The magnesium–vacancy complex (Mg_B–v_N) in hexagonal BN was studied in HSE06 hybrid DFT, where its binding energy (positive if they attract) (Mg_B(0) + v_N(+1) → Mg_B–v_N(+1)) equals 3.71 eV, its binding energy (positive if they attract) (Mg_B(-1) + v_N(+1) → Mg_B–v_N(0)) equals 4.75 eV, its binding energy (positive if they attract) (Mg_B(-1) + v_N(0) → Mg_B–v_N(-1)) equals 3.77 eV and its binding energy (positive if they attract) (Mg_B(-1) + v_N(-1) → Mg_B–v_N(-2)) equals 2.64 eV.

Within r2SCAN meta-GGA, shortite Na₂Ca₂(CO₃)₃ (at 300 K) is found to have a median speed (heat carriers) of 3.3 km/s.

CsBi₂CuCl₈ (P-1) was studied in r2SCAN+rVV10, where its energy above hull equals 86 meV/atom, its cohesive energy equals 2.98 eV/atom, its density equals 4.06 g/cm³ and its formation energy with spin-orbit coupling equals -1.205 eV/atom.

InAs0.875Sb0.125/In0.8125Al0.1875As on AlSb(001) was studied in HSE06+SOC, where its electron barrier from the first layer into the second equals 0.218 eV, its hole barrier from the first layer into the second equals 0.123 eV, its calculated first layer's gap equals 0.102 eV and its calculated second layer's gap equals 0.443 eV.